Formula & Symmetry & Method & Result \\
\hline
Sr₂CaGa₆ & P6/mmm & DFT (r2SCAN) & cell volume V 223.3 Å³; number of formula units Z 1 \\
KLaHf2O6 & C2/m & MACE-MPA-0+D3(BJ) (machine-learned potential) & cell volume V (20 atoms) 375.4 Å³ \\
LaAcC₄ & C2/m & DFT (r2SCAN) & cell volume V 216.8 Å³; number of atoms in the cell 12 \\
corundum-type vanadium trioxide & - & r²SCAN+D3(BJ) & cell volume V (hexagonal axes) 297.3 Å³; number of formula units Z 6 \\
CsHgBiF6 & P312 & DFT (PBEsol) & cell volume V 207.1 Å³; number of atoms in the cell 9 \\
ZnO (zinc monoxide) & - & r²SCAN+rVV10 & cell volume V 46.82 Å³; number of atoms in the cell 4 \\
AuAsSn2O6 & Pmm2 & DFT (PBE) & cell volume V (10 atoms) 136.7 Å³ \\
NaAu₂N & P4/mmm & MACE-MPA-0 (machine-learned potential) & cell volume V 88.17 Å³; number of atoms in the cell 4 \\
Li₂La₂Ge₃ & Cmcm & PET-MAD-S 1.6 (machine-learned potential) & cell volume V (28 atoms) 610.4 Å³ \\
ordered SrZr₀.₅Ti₀.₅O₃ & I4/m & DFT (PBEsol) & cell volume V 255.2 Å³; number of atoms in the cell 20 \\
Ag₂B & P6₃/mmc & MACE-MPA-0 (machine-learned potential) & cell volume V 89.36 Å³; number of formula units Z 2 \\
ordered Ba₀.₂₅Ca₀.₇₅Te & Pm3̄m & DFT (PBEsol) & cell volume V 275.0 Å³; number of atoms in the cell 8; volume per atom 34.38 Å³ \\
Bi₃AsSe₃Te₃ & R3m & r²SCAN+rVV10 & cell volume V (hexagonal axes) 905.4 Å³; number of formula units Z 3 \\
SnCO₄ & I4̄ & DFT (PBE) & cell volume V 157.7 Å³; number of formula units Z 2 \\
CsRbAu2O2 & Amm2 & r²SCAN+rVV10 & cell volume V (12 atoms) 336.5 Å³ \\
LiNbO3-type lithium metatantalate & - & DFT (PBEsol) & cell volume V (hexagonal axes, Z = 6) 312.9 Å³; volume per atom 10.43 Å³ \\
MgCdHg3Te5 & Imm2 & PET-OMat-S (machine-learned potential) & cell volume V (20 atoms) 726.5 Å³; volume per atom 36.33 Å³ \\
Hf4CuN2 & Cmcm & DFT (r2SCAN) & cell volume V (Z = 4) 409.6 Å³ \\
Co8N & Fm-3m & DFT (r2SCAN) & cell volume V 369.1 Å³; number of formula units Z 4 \\
TiTaFe4SnGe & P4/mmm & DFT (r2SCAN) & cell volume V 109.4 Å³; number of formula units Z 1 \\
ordered ZnS₀.₅Se₀.₅ & R3̄m & DFT (PBEsol) & cell volume V (hexagonal axes) 408.5 Å³; number of atoms in the cell 24 \\
BaSnHf2O6 & Pmm2 & SevenNet-l3i5 (machine-learned potential) & cell volume V (Z = 1) 147.2 Å³ \\
Ni₃InSnSe₂ & R3̄m & DFT (r2SCAN) & cell volume V (hexagonal axes, Z = 3) 358.4 Å³ \\
FeMnPtAu₅ & Pmm2 & DFT (r2SCAN) & cell volume V (Z = 1) 131.7 Å³ \\